{"formula": "C30H30O6S2", "sg": "C2", "xc": "r²SCAN+rVV10", "crystal density [g/cm³]": 1.44}
{"formula": "MgMoCo", "sg": "Pm", "xc": "r2SCAN meta-GGA", "crystal density [g/cm³]": 6.04, "energy relative to competing phases [meV per atom]": 85, "cohesion energy [eV per atom]": 3.94, "N(E_F) [per eV per atom]": 0.57}
{"formula": "amorphous Fe60Ni21Zr19", "xc": "r2SCAN meta-GGA", "remark": "a learned potential made the glass", "mass per unit volume [g/cm³]": 7.690, "⟨CN⟩": 12.495, "bond length (mean) [Å]": 2.690, "formation energy [eV per atom]": -0.018}
{"formula": "TiMnS8", "sg": "P422", "xc": "r2SCAN meta-GGA", "crystal density [g/cm³]": 3.436, "average distance from each atom to its closest neighbor [Å]": 2.208, "unit cell dimension a [Å]": 5.354, "unit cell dimension c [Å]": 6.058, "⟨d_NN⟩ (S site, 5-fold coordination) [Å]": 2.530}
{"formula": "Ca2Pd4GeP3", "sg": "P-4m2", "xc": "r2SCAN meta-GGA", "crystal density [g/cm³]": 6.37}
{"formula": "amorphous 43.9La2O3-28.8HfO2-27.3SrO (mol%)", "xc": "r²SCAN+rVV10", "remark": "a learned potential made the glass", "mass per unit volume [g/cm³]": 6.461, "Young's modulus E [GPa]": 78.216, "mean cationic coordination number ⟨CN⟩": 6.224, "bond length (mean) [Å]": 2.406, "formation energy [eV per atom]": -3.595}
{"formula": "Sn0.75Ir0.25O2", "sg": "P42/mnm", "case": "statistically disordered mixed crystal", "xc": "r2SCAN meta-GGA", "crystal density [g/cm³]": 7.97}
{"formula": "Ta2ON2", "sg": "Cmcm", "xc": "r2SCAN meta-GGA", "crystal density [g/cm³]": 11.50, "energy relative to competing phases [meV per atom]": 193, "cohesion energy [eV per atom]": 7.32, "N(E_F) [per eV per atom]": 0.18}
{"formula": "Hf2CuPd", "sg": "P21/m", "case": "2/2 superlattice", "xc": "r2SCAN meta-GGA", "crystal density [g/cm³]": 12.57, "average distance from each atom to its closest neighbor [Å]": 2.714, "unit cell dimension a [Å]": 6.297, "b lattice parameter [Å]": 3.333, "unit cell dimension c [Å]": 6.634, "angle between the a and c axes of the conventional cell [degrees]": 90.39}
{"formula": "In8Se5S3", "sg": "Cm", "xc": "HSE06+D3", "crystal density [g/cm³]": 5.029, "average distance from each atom to its closest neighbor [Å]": 2.566, "unit cell dimension a [Å]": 13.77, "b lattice parameter [Å]": 7.951, "unit cell dimension c [Å]": 9.687, "angle between the a and c axes of the conventional cell [degrees]": 118.6}
{"formula": "KLiV4O8", "sg": "C2/m", "xc": "r²SCAN+U", "crystal density [g/cm³]": 4.13}
{"formula": "Sr4Cu3Si", "sg": "P-6m2", "xc": "r²SCAN+rVV10", "crystal density [g/cm³]": 3.83, "energy relative to competing phases [meV per atom]": 9, "cohesion energy [eV per atom]": 3.32, "N(E_F) [per eV per atom]": 0.58}